Computed values

Zr6SiP2 (P-62m) by DFT-PBEsol → volume 18.5 Å³ per atom
Hf3Au4Ge2 (P-62m) by DFT-r2SCAN → colour CIELAB (L*) 74, colour CIELAB (a*) 0.00, colour CIELAB (b*) -5, colour CIELAB (C*) 5
Na2U2ZrS6 (C2/m) by DFT-r2SCAN → sizes of spin moments (with spin-orbit coupling, U) 2.25 μB, sizes of spin moments (with spin-orbit coupling, Zr) 0.27 μB, net spin moment (with spin-orbit coupling) 5.77 μB per formula unit
TlBi(CO3)2 (C2/c) by r2SCAN shifted to the HSE06 gap + spin-orbit coupling → refractive index at long wavelengths 1.94, electronic permittivity 3.75, refractive index at 589 nm 1.99, birefringence at long wavelengths 0.161, birefringence at 589 nm 0.179, Abbe number 25
HfTaPd6 (P6_3/mmc), neutral Ta vacancy (VTa), cell size N_atoms = 48 by HSE12 → density of states within about 0.4 eV of the Fermi level 0.165 states/eV per atom
ordered YW0.5Mo0.5N3 (Fm-3m) by DFT-HSE06 → calculated band gap 0.00 eV
CuFeAlO4 (P21) by r2SCAN+U and HSE06 (remark: signs depend on the cell's orientation) → piezoelectric strain coefficient (d34) 0.5 pC/N, piezoelectric strain coefficient (d36) 0.3 pC/N
NaMg4(AsO4)3 (I-42d) by DFT-r2SCAN → electrons per atom (filled shells, As 4s) 0.5, band centre from the valence band top (filled shells, As 4s) -8.07 eV, electrons per atom (filled shells, As 4p) 1.2, band centre from the valence band top (filled shells, As 4p) -4.44 eV, electrons per atom (filled shells, O 2p) 5.2, band centre from the valence band top (filled shells, O 2p) -2.07 eV
AuGa2 (Fm-3m) by BEEF-vdW → formation energy -0.19 eV per atom
La2NiRhSi4 (Amm2) by DFT-r2SCAN → elastic constant (C44) 88.2 GPa, elastic constant (C55) 66.6 GPa, elastic constant (C66) 46.5 GPa
BaAgBiSe3 (P2_1/m) by DFT-HSE06 → calculated band gap 1.52 eV
C12H15ClO3 (P21) by r2SCAN+rVV10 → nearest neighbours (H–O) 1.02 Å, nearest neighbours (C–H) 1.08 Å, nearest neighbours (C–O) 1.21 Å, nearest neighbours (C–C) 1.49 Å, nearest neighbours (C–Cl) 1.78 Å